DFT results

Task: estimate the r²SCAN+rVV10 with HSE06 band edges result for the BaCl2(100)/PbCl2(100) heterojunction, coincidence cell 2.
Answer: valence band offset of BaCl2 with respect to PbCl2 -0.620 eV and conduction band offset of BaCl2 with respect to PbCl2 1.37 eV